DFT results

Crystal & Symmetry & Theory & Result \\
\hline
Am4 O4 S3 & Amm2, No. 38 & DFT-r2SCAN & magnetic moment per formula unit 24.00 μB \\
Pt4 Zr1 & I4/m, No. 87 & DFT-PBE & net magnetic moment per f.u. 0.00 μB \\